At the derived from HSE06, and from the study of self-trapping (r²SCAN+rVV10, with the carrier's self-interaction removed), with any spin-orbit correction level, strontium orthostannate (Sr2SnO4) (Pbam) shows a computed band gap, with any spin-orbit shift, less the depth of the self-trapped hole's level of 2.54 eV. According to derived from HSE06, and from the study of self-trapping (r²SCAN, with the carrier's self-interaction removed), with any spin-orbit correction, RbKVSeO5F (P21/c) has a computed band gap, with any spin-orbit shift, less the depth of the self-trapped hole's level of 2.23 eV.